Calculated properties

formula, case, method, optical absorption coefficient at 589 nm (HSE06 bands) [per μm], HSE06 high-frequency dielectric constant in the independent-particle approximation, V_d (HSE06 bands)
α-niobyl phosphate, wavelength: 589, HSE06 with independent particles, 0, 3.57, 33.1